First-principles data

1. orthorhombic Mn₂OsSi (Pmmm, #47): r2SCAN (remark: doubtful) conventional cell volume 49.58 Å³, number of formula units Z 1
2. LaNi4Al (Cmmm): r2SCAN conventional cell volume 175.7 Å³, number of atoms in the cell 12